DFT results

## AgAl3As2Se2 (space group P-4m2)
a thermal average over PBEsol's bands (fitted to HSE06's, with spin-orbit coupling) results
valence-band conductivity effective mass based on HSE06 bands: 1.004 mₑ

## monoclinic Al5As3Se3 (space group #8), carriers: both
a thermal average over PBEsol's bands (fitted to HSE06's, with spin-orbit coupling) results
valence-band conductivity effective mass based on HSE06 bands: 0.959 mₑ